Computed values

Formula, Space group, System, Method, Atomic volume [Å3/atom]
V3Mn3Sn2, Pm, +2% uniaxial strain along [010], MACE-MPA-0 (machine-learned potential), 15.1
sodium lithium barium arsenide (NaLi3Ba2As3), P-62m, -, r2SCAN+rVV10, 25.6
sodium niobium telluride (NaNbTe2), P63/mmc, -, r2SCAN+rVV10, 25.1
AlNbCP, P3m1, -, AM05, 15.8
ordered Hf0.5Zr0.5N, P63/mmc, -, r2SCAN, 11.8
lithium calcium antimonide (LiCaSb), F-43m, -, r2SCAN, 29.9
Ru-Cu-Al compound RuCuAl2, P4/mmm, -, PET-OMAD-S (machine-learned potential), 13.0
CdGeP2S6, R3, -, r2SCAN+D4, 22.7